Simulation summary

1. Ca2Ni3Sn (R-3m, No. 166): SevenNet-l3i5 (machine-learned potential) unit cell volume (hexagonal axes) 322.1 Å³, number of formula units Z 3, volume per atom 17.89 Å³
2. ordered SnS0.4Se0.4Te0.2 (R3m, No. 160): HISS unit cell volume (hexagonal axes, 30 atoms) 834.1 Å³